Sc2P3N7 (P-421m) by DFT (r2SCAN) => energy above the hull (EAH) 0.0 meV/atom, cohesive energy per atom 5.53 eV per atom, crystallographic density D$_x$ 3.74 g/cc
Na3Y2ScS6 (C2/m) by DFT (r2SCAN) => energy above the hull (EAH) 8 meV/atom, cohesive energy per atom 4.86 eV per atom, crystallographic density D$_x$ 3.07 g/cc
C9H7ClN2 (P-1) by r2SCAN+rVV10 => energy above the hull (EAH) 274 meV/atom, cohesive energy per atom 5.11 eV per atom, crystallographic density D$_x$ 1.57 g/cc
CaRuBO$_5$ (C2/c) by DFT (r2SCAN) => energy above the hull (EAH) 70 meV/atom, cohesive energy per atom 5.74 eV per atom, crystallographic density D$_x$ 4.64 g/cc
Na3BeAlSi2O8 (P21212) by DFT (r2SCAN) => energy above the hull (EAH) 0.0 meV/atom, cohesive energy per atom 5.67 eV per atom, crystallographic density D$_x$ 2.69 g/cc; vs experimental value: density = 2.4 g/cm³ (orthorhombic, single crystal, measured density)
Sr$_2$ZnF$_6$ (Cmce) by DFT (r2SCAN) => energy above the hull (EAH) 31 meV/atom, cohesive energy per atom 4.81 eV per atom, crystallographic density D$_x$ 4.68 g/cc
RbCuHgF$_6$ (Imma) by DFT (r2SCAN) => energy above the hull (EAH) 0.0 meV/atom, cohesive energy per atom 3.17 eV per atom, crystallographic density D$_x$ 5.55 g/cc, formation energy with SOC -2.008 eV per atom
KCu2MoCl8 (P-1) by r2SCAN+U+rVV10 => energy above the hull (EAH) 88 meV/atom, crystallographic density D$_x$ 3.05 g/cc
C$_{26}$H$_{36}$N$_2$O$_6$P$_2$ (P$\bar{1}$) by r2SCAN+rVV10 => energy above the hull (EAH) 155 meV/atom, cohesive energy per atom 4.73 eV per atom, crystallographic density D$_x$ 1.40 g/cc
Y$_2$SiO$_4$S (Pbcm) by DFT (r2SCAN) => energy above the hull (EAH) 0.0 meV/atom, cohesive energy per atom 6.75 eV per atom, crystallographic density D$_x$ 4.48 g/cc; vs experimental value: Y2SiO4S (phase not stated): density = 4.513 g/cm³ (from X-ray cell)
LaTeF (P6$_3$/mmc) by DFT (r2SCAN) => energy above the hull (EAH) 9 meV/atom, cohesive energy per atom 5.42 eV per atom, crystallographic density D$_x$ 6.49 g/cc, formation energy with SOC -3.057 eV per atom
AgGa(SeO4)2 (C2/m) by DFT (r2SCAN) => energy above the hull (EAH) 0.0 meV/atom, cohesive energy per atom 3.69 eV per atom, crystallographic density D$_x$ 4.82 g/cc
Sr$_2$InMoO$_6$ (I4/mmm) by r2SCAN+U => energy above the hull (EAH) 48 meV/atom, crystallographic density D$_x$ 5.95 g/cc
Na$_3$NdHo$_2$Se$_6$ (C2/m) by r2SCAN+rVV10 (remark: 4f levels left out) => energy above the hull (EAH) 4 meV/atom, crystallographic density D$_x$ 5.52 g/cc
Ca$_3$As$_2$P (P$\bar{6}$2m) by r2SCAN+rVV10 => energy above the hull (EAH) 0.0 meV/atom, cohesive energy per atom 4.01 eV per atom, crystallographic density D$_x$ 3.30 g/cc
RbIn$_2$PuI$_6$ (R3) by r2SCAN+rVV10 => energy above the hull (EAH) 67 meV/atom, cohesive energy per atom 2.92 eV per atom, crystallographic density D$_x$ 4.70 g/cc, formation energy with SOC -1.041 eV per atom